Simulation summary

At the HSE06 level, an interstitial Cl atom in a-O0.6667Zr0.1667Si0.1667 (avg. over sites) (remark: this method failed its lab check; a learned potential made the glass) shows an effective Hubbard U in charge state 0 of -0.82 eV. According to HSE06, interstitial C in amorphous HfO2 (mean over sites) (remark: this method failed its lab check; a learned potential made the glass) has an effective Hubbard U in charge state -3 of -0.92 eV.